First-principles data

r2SCAN predicts that Zr₃TaC₄ (zirconium tantalum carbide) [Pm3̄m, No. 221] has a Fermi velocity (RMS average) of 7.88 10⁵ m/s, an a-axis plasma frequency of 5.03 eV, a b-axis plasma frequency of 5.03 eV and a Drude plasma frequency for E ∥ c of 5.03 eV.
r2SCAN predicts that NbV₂C (niobium vanadium carbide) [Cmmm, No. 65] has a Fermi velocity (RMS average) of 3.76 10⁵ m/s.
r2SCAN gives the Sc-Ru-In compound Sc₂RuIn [Fm3̄m, No. 225] a Fermi velocity (RMS average) of 5.27 10⁵ m/s, an a-axis plasma frequency of 4.50 eV, a b-axis plasma frequency of 4.50 eV and a Drude plasma frequency for E ∥ c of 4.50 eV.
r2SCAN gives the Ni-Zn-Al compound Ni₅ZnAl₂ [Cmmm, No. 65] a Fermi velocity (RMS average) of 4.39 10⁵ m/s, an a-axis plasma frequency of 3.96 eV, a b-axis plasma frequency of 2.68 eV and a Drude plasma frequency for E ∥ c of 2.92 eV.
r2SCAN predicts that Sc2Mg2Rh [I4/mmm] has a Fermi velocity (RMS average) of 4.59 10⁵ m/s, an a-axis plasma frequency of 4.27 eV, a b-axis plasma frequency of 4.27 eV and a Drude plasma frequency for E ∥ c of 2.87 eV.